DFT results

r2SCAN+rVV10 run on NiCl2O8 (#148) finished: elastic tensor component C11 = 76.5 GPa, elastic tensor component C12 = 14.7 GPa, elastic tensor component C13 = 12.1 GPa, elastic tensor component C33 = 29.1 GPa, elastic tensor component C44 = 25.1 GPa, elastic tensor component C14 = 0.3 GPa
r2SCAN + spin-orbit coupling run on MoCa3O6 (#12), n-type carriers finished: peak relaxation-time-normalized power factor at room temperature with S at least 100 μV K⁻¹ in absolute value = 12 ×10¹⁰ W/(m K² s)
r2SCAN run on Zn2CuSr8 (#2) finished: μ_0M = 0.007 T, spin polarisation at the Fermi level = -2 %
PET-MAD-S 1.6 (machine-learned potential) run on PdZn5 (Cmmm), (010) surface, 11.5 Å film finished: specific surface energy = 1.19 J m⁻²
r2SCAN+rVV10 run on Rb2AsCl3F2 (P-1) finished: ΔE_hull = 0.0 meV per atom, E_coh per atom = 3.42 eV/atom, mass density = 3.38 g/cm³
r2SCAN run on calcite-type GaBO3 (#167), T/K = 600 finished: frequency at 50% cumulative lattice thermal conductivity for 100 nm grains = 141 cm⁻¹, frequency at 90% cumulative lattice thermal conductivity for 100 nm grains = 363 cm⁻¹
r2SCAN+rVV10 run on hexagonal NbN(10-10)/rhombohedral In6WO12(11-20) (remark: this method failed a lab check: work of separation) finished: interfacial work of separation = 0.999 J m⁻²
r2SCAN run on Al4Zn3PtLa2 (#115) finished: lanthanum 5d occupation number per atom = 2.4, normalized first moment of the occupied La 5d projected density of states about E_F = -2.10 eV, lanthanum 4f occupation number per atom = 0.1, normalized first moment of the occupied La 4f projected density of states about E_F = -1.66 eV, platinum 5d occupation number per atom = 9.1, normalized first moment of the occupied Pt 5d projected density of states about E_F = -3.57 eV
r2SCAN+rVV10 with HSE06 band edges run on cubic Cu3NbS4(110) deposited on monoclinic PbTi3O7(100) finished: VBO (Cu3NbS4 relative to PbTi3O7) = 1.20 eV, CBO (Cu3NbS4 relative to PbTi3O7) = 0.49 eV
r2SCAN shifted to the HSE06 gap + spin-orbit coupling run on PbRb2CsBr5 (#71) finished: refractive index at 589 nm for light polarized along a = 2.10, RI at 589 nm (along b) = 1.85, refractive index for 589 nm light polarised parallel to the c-axis = 1.87
r2SCAN run on Ni2TiMgSb2 (#122), T/K = 600 finished: a-axis phonon thermal conductivity κ_ph = 5.2 W/(m K), lattice thermal conductivity κ_l in the b direction = 5.2 W/(m K), lattice thermal conductivity along the c axis = 5.0 W/(m K)
r2SCAN+rVV10 with HSE06 band edges run on monoclinic Cu2SnS3(010) deposited on hexagonal BN(0001) finished: VBO (Cu2SnS3 relative to BN) = 1.18 eV, CBO (Cu2SnS3 relative to BN) = -3.73 eV